First-principles data

monoclinic ZnAlTaO$_5$(010) [Cc]; r²SCAN; specific surface energy 1.59 J/m^2
orthorhombic CuPtAsS$_2$ [Cmc2$_1$]; r²SCAN+SOC (remark: The undoped crystal's own electrons and holes change the coefficient by 10 μV/K or more up to 10²⁰ per cm³ at 300 K, up to 10²⁰ at 600 K and up to 10²¹ at 900 K, and the second set's often at heavier doping and lower temperature too. Those values, of which some even have their sign reversed, hang on the overlap, and on giving electrons and holes the same relaxation time. r2SCAN can close a real gap. HSE06 gives these bands a gap of 0.43 eV); intrinsic a-axis conductivity per unit relaxation time (σ$_a$/τ) at room temperature 7.3 ×10¹⁸ per Ω m s; intrinsic a-axis conductivity per unit relaxation time (σ$_a$/τ) at T = 600 K 11 ×10¹⁸ per Ω m s; intrinsic a-axis conductivity per unit relaxation time (σ$_a$/τ) at T = 900 K 17 ×10¹⁸ per Ω m s; b-axis electrical conductivity per relaxation time σ/τ of the undoped material at room temperature 3.9 ×10¹⁸ per Ω m s; b-axis electrical conductivity per relaxation time σ/τ of the undoped material at 600 K 5.9 ×10¹⁸ per Ω m s; b-axis electrical conductivity per relaxation time σ/τ of the undoped material at 900 K 9.0 ×10¹⁸ per Ω m s
tetragonal Ca$_2$HfPt$_4$Si$_3$ [P$\bar{4}$m2]; r²SCAN; number of 5d electrons per hafnium atom in filled states 3.1; normalized first moment of the occupied Hf 5d projected density of states about E$_F$ -3.21 eV; number of 5d electrons per platinum atom in filled states 9.0; normalized first moment of the occupied Pt 5d projected density of states about E$_F$ -4.31 eV; number of 3p electrons per silicon atom in filled states 3.1; normalized first moment of the occupied Si 3p projected density of states about E$_F$ -3.95 eV
cubic La$_3$Cu$_4$Al$_4$ [I$\bar{4}$3m]; r²SCAN; bulk modulus B$_0$ 76 GPa
L12 trititanium aluminide; r²SCAN; average QTAIM atomic volume of Ti 14.6 Å3; average QTAIM atomic volume of Al 22.4 Å3
C3H11Br3InNSi [P21/c]; HSE; calculated band gap E$_g$ 4.72 eV
monoclinic tin(II) orthophosphate [P2$_1$/c]; r²SCAN; E(VB) − E(VB−1) 0.00 eV
trigonal MgCu$_5$S$_5$Se [P3m1]; r²SCAN; cell volume per atom 18.5 Å³/atom
NiAs-type scandium monotelluride, T/K = 600; r²SCAN+rVV10; heat-carrier mean free path (median) 19 nm; median speed of heat-carrying phonons 2.5 km/s; median relaxation time τ of the heat carriers 7.2 ps
BaHfN2 [P4/nmm], N vacancy, site 2c at 0.25 0.25 0.68; HSE (remark: further charges may be stable); ε(2+/+) − E$_v$ 0.95 eV; E$_c$ − ε(2+/+) 1.34 eV; ε(+/0) − E$_v$ 2.29 eV; E$_c$ − ε(+/0) 0.00 eV
hexagonal W$_3$SnSe$_8$ [P$\bar{6}$m2]; rev-vdW-DF2; DOS within ~0.4 eV of E$_F$ 0.215 states/eV per atom
CaPd2Al3 [P6/mmm]; r²SCAN, from the Fermi surface; mean plasma frequency 5.59 eV
Rb2RuBr6 [Fm-3m]; r²SCAN+rVV10; ruthenium site moment 1.42 μB; bromine site moment 0.04 μB
In2Se [P63/mmc]; r²SCAN (remark: doubtful: it includes the strain energy of another functional's geometry); energy per atom referenced to the Pnnm structure -45.06 meV atom⁻¹
NaZnInCl4 [P21/m]; r²SCAN+rVV10; electron effective mass m* 1.10 m0
tetragonal Ba$_2$Pd$_4$AuGa$_3$ [P$\bar{4}$m2]; r²SCAN (remark: metallic, and in good metals electrons carry most of the heat); B/G 4.76; compressional wave velocity 3.47 km/s; speed of sound (transverse waves) 1.40 km/s; mean sound velocity v$_m$ 1.59 km/s; Debye temperature T$_D$ 170 K; minimum lattice contribution to the thermal conductivity 0.45 W/(m·K)